Calculated properties

With r²SCAN, we obtain for Ca2Au2In3Ga (Cm) a modulus of elasticity in shear of 36.4 GPa, a Young's modulus E of 92.1 GPa, a ν of 0.27, a volumetric mass density of 8.15 g cm⁻³, a bulk modulus (K) of 65.1 GPa and a universal elastic anisotropy (A_U) of 0.43. Calculations on amorphous HfO2-Y2O3-Al2O3-TiO2 (molar ratio 62.3:22.7:7.1:7.8) with r²SCAN+rVV10 (remark: a learned potential made the glass) yield an average Z*(Al) of 2.96 e, an average Z*(Hf) of 4.90 e, an average Z*(O) of -2.44 e, an average Z*(Ti) of 4.38 e and an average Z*(Y) of 3.86 e. With r²SCAN+rVV10, we obtain for potassium lanthanum cerium telluride (K3La2CeTe6) (C2/m) a closest Ce–Te contact distance of 3.21 Å, a closest La–Te contact distance of 3.24 Å and a closest K–Te contact distance of 3.51 Å. Calculations on the point defect Ca_{Si} in zinc-blende SiC with HSE (remark: further charges may be stable) yield a PL FWHM (300 K, hole capture, initial charge -1) of 0.41 eV. With r²SCAN+SOC, we obtain for holes in Sr5Sb3F (I4/mcm) (remark: The undoped crystal's own electrons and holes change the coefficient by 10 μV/K or more up to 10¹⁸ per cm³ at 900 K, and the second set's often at heavier doping and lower temperature too. Those values hang on the gap, and on giving electrons and holes the same relaxation time. r2SCAN usually makes a gap too narrow. HSE06 gives these bands a gap of 0.99 eV) a max. power factor/τ (T = 300 K) of 3.0 ×10¹⁰ W/(m K² s), a max. power factor/τ (T = 600 K) of 9.7 ×10¹⁰ W/(m K² s) and a max. power factor/τ (T = 900 K) of 17 ×10¹⁰ W/(m K² s). With r²SCAN, we obtain for La2Pt2Cu (C2/m) a closest Pt–Cu contact distance of 2.51 Å and a closest La–Pt contact distance of 3.01 Å. Calculations on the Fe-Ir-Al compound FeIr3Al2 (P4/mmm) with r²SCAN yield a ħω_p (intraband, unscreened) of 4.28 eV, a smallest principal Drude plasma energy ħω_p of 3.07 eV, a ħω of the lowest plasmon of 20.93 eV, a solar absorptance of an opaque sample of 48 %, a light transmittance τ_v of a 10 nm layer of 24 % and an energy width ΔE of the hyperbolic window of 0.00 eV. Calculations on C18H16FNO (P21) with r²SCAN+rVV10 yield an E_f of -0.07 eV atom⁻¹. With HSE, we obtain for C on Al's site next to interstitial H in alpha-Al2O3 (R-3c) (remark: C_Al–H_i(+2) may not be converged) a binding energy of the complex (positive if bound) for p-type limit, E_F = E_v of 0.32 eV. Calculations on copper nickel tungsten sulfide (Cu2NiWS5) (P21/m) with HSE06+D3 yield an E_f of -0.46 eV atom⁻¹. Calculations on a B20 FeSi(1 1 0) slab with r²SCAN yield a surface energy of 2.10 J/m^2. With r²SCAN+rVV10, we obtain for copper titanium selenide (Cu2TiSe3) (C2/m) a volumetric mass density of 5.97 g cm⁻³, an E_hull (compound itself excluded from the hull) of -11 meV per atom and a crystal binding energy relative to isolated atoms of 4.31 eV atom⁻¹. Calculations on terbium rhodium bromide (Tb6RhBr10) (P-1) with HSE (remark: 4f levels left out) yield a calculated band gap of 0.44 eV. With MACE-MPA-0 (machine-learned potential), we obtain for the point defect Au_{Ag} in Sc-Ag-Cu-Al compound Sc4Ag2CuAl (R-3m) (1 of 8 replaced) a substitutional energy of -1.05 eV. Calculations on the point defect v_{C} in cesium platinum carbide (Cs2PtC2) (P-3m1) (in the growth limit that most favours this defect) with r²SCAN with HSE06 band edges yield a formation energy ΔE_f with the Fermi level at the center of the bandgap of 2.73 eV. With r²SCAN+U, we obtain for Ba8CoTi3Si8O32 (P4) a width of the fully spin-polarized energy window below the VBM of 0.07 eV and an absolute difference between majority- and minority-spin CBM energies of 2.51 eV.